{"formula": "CaCuSbSe₃", "sg": "P2₁/m, No. 11", "xc": "r2SCAN meta-GGA", "stiffness coefficient c44 [GPa]": 14.3, "stiffness coefficient c55 [GPa]": 18.7, "stiffness coefficient c66 [GPa]": 35.1, "stiffness coefficient c15 [GPa]": -6.7, "stiffness coefficient c25 [GPa]": -3.3, "stiffness coefficient c35 [GPa]": -5.7}
{"formula": "Hf₄RhAg", "sg": "P4/mmm, No. 123", "xc": "r2SCAN meta-GGA", "stiffness coefficient c11 [GPa]": 216, "stiffness coefficient c12 [GPa]": 95.6, "stiffness coefficient c13 [GPa]": 108, "stiffness coefficient c33 [GPa]": 174, "stiffness coefficient c44 [GPa]": 76.5, "stiffness coefficient c66 [GPa]": 59.6}
{"formula": "MnAu₃Te₄", "sg": "P4̄3m, No. 215", "xc": "r²SCAN+rVV10", "stiffness coefficient c11 [GPa]": 51.9, "stiffness coefficient c12 [GPa]": 30.4, "stiffness coefficient c44 [GPa]": 17.2}
{"formula": "ζ-V₂O₅", "xc": "r2SCAN meta-GGA", "stiffness coefficient c11 [GPa]": 64.1, "stiffness coefficient c12 [GPa]": 46.7, "stiffness coefficient c13 [GPa]": 25.4, "stiffness coefficient c22 [GPa]": 259, "stiffness coefficient c23 [GPa]": 65.5, "stiffness coefficient c33 [GPa]": 107}
{"formula": "SrAu₄Ge₂", "sg": "C2/m, No. 12", "xc": "r2SCAN meta-GGA", "stiffness coefficient c44 [GPa]": 10.9, "stiffness coefficient c55 [GPa]": 46.7, "stiffness coefficient c66 [GPa]": 47.1, "stiffness coefficient c15 [GPa]": -1.1, "stiffness coefficient c25 [GPa]": 1.0, "stiffness coefficient c35 [GPa]": -4.2}
{"formula": "Y4Cu3Au", "sg": "Pmm2", "xc": "r2SCAN meta-GGA", "stiffness coefficient c44 [GPa]": 26.9, "stiffness coefficient c55 [GPa]": 3.6, "stiffness coefficient c66 [GPa]": 36.7}
{"formula": "CaLa11", "sg": "P6/mmm", "xc": "r2SCAN meta-GGA", "stiffness coefficient c11 [GPa]": 45.9, "stiffness coefficient c12 [GPa]": 16.9, "stiffness coefficient c13 [GPa]": 9.3, "stiffness coefficient c33 [GPa]": 51.8, "stiffness coefficient c44 [GPa]": 13.0}
{"formula": "PtS₂", "sg": "P2₁/c, No. 14", "xc": "r²SCAN+rVV10", "stiffness coefficient c44 [GPa]": 79.3, "stiffness coefficient c55 [GPa]": 25.2, "stiffness coefficient c66 [GPa]": 4.0, "stiffness coefficient c15 [GPa]": -2.2, "stiffness coefficient c25 [GPa]": -7.0, "stiffness coefficient c35 [GPa]": -60.7}